Computed values

Task: estimate the r2SCAN+rVV10 with HSE06 band edges result for a S vacancy (VS) in Mg₃SSe₂ (No. 9).
Answer: zero phonon line (hole capture at charge 0) 1.95 eV and mean phonon energy (hole capture at charge 0) 27 meV

Q: What does rVV10 give for a 2D form of S₂Zr (No. 166) (number of layers: 2)?
A: The cleavage energy is 0.39 J/m2.

Task: estimate the HSE06+SOC result for Bi₂Ge₂Se₅ (No. 164).
Answer: undoped Seebeck coefficient (600 K) 87 μV/K

Task: estimate the r2SCAN+rVV10 result for gallium (100) on top of lead selenide (111).
Answer: shortest distance across 2.57 Å

Task: estimate the DFT (r2SCAN) result for C₃N₂Zr₅ (No. 166).
Answer: resistivity rise at 300 K 0.48 % per K, resistivity at 77 K 0.81 μΩ cm, resistivity of 8nm wire along best of three axes at 300 K 27 μΩ cm, current weighted mean free path at 300 K 11 nm, Drude lifetime at 300 K 12 fs and electronic thermal conductivity by Wiedemann Franz at 300 K 55 W/(m K)

Q: What does AM05 give for F₆SrV (No. 166)?
A: The lowest optical phonon at the zone centre (negative if imaginary) is -34.21 cm⁻¹.

Task: estimate the r2SCAN+U result for KO₇V₃ (No. 59).
Answer: bulk modulus 34 GPa

Q: What does hybrid DFT (HSE06) give for a neutral Zr vacancy (VZr) in PdRu₃Si₃Zr₂ (No. 38) (36-atom host supercell)?
A: The density of states within about 0.4 eV of the Fermi level is 0.401 states/eV per atom.

Task: estimate the DFT (r2SCAN) result for O₆SrTe₂ (No. 149).
Answer: field gradient Vzz (Sr) -2.08 ×10²¹ V/m², field gradient's asymmetry (Sr) 0.00, quadrupole coupling size (Sr) 15.4 MHz, highest NQR line (Sr) 2.56 MHz, field gradient Vzz (O) 10.4 ×10²¹ V/m² and field gradient's asymmetry (O) 0.62

Q: What does r2SCAN+U give for SrNi2F8 (C2) (at 300 K)?
A: The frequency below which heat is carried (50%) is 56 cm-1 and the frequency below which heat is carried (90%) is 329 cm-1.

Q: What does DFT (r2SCAN) give for Cu₃Mn₃Te₈ (No. 166)?
A: The sizes of spin moments (with spin-orbit coupling, Mn) is 3.85 μB and the net spin moment (with spin-orbit coupling) is 10.30 μB per formula unit.

Task: estimate the r2SCAN+rVV10 result for OSb₂Se₂ (No. 12).
Answer: energy of formation -0.67 eV/atom

Task: estimate the DFT (r2SCAN) result for F₂Fe₂OS₂Sr₂ (No. 139).
Answer: energy of formation -2.38 eV/atom

Task: estimate the r2SCAN+U result for CoO₇P₂Sr (No. 14) (at 300 kelvin).
Answer: median free path (heat carriers) 30 nm, median speed (heat carriers) 2.8 km/s and median lifetime (heat carriers) 7.0 ps

Task: estimate the DFT (r2SCAN) result for Mn2AlGe (P4/mmm).
Answer: energy of formation -0.20 eV/atom

Q: What does DFT (r2SCAN) give for silicon (110) contacted by yttrium monosilicide?
A: The interface energy is 0.908 J/m².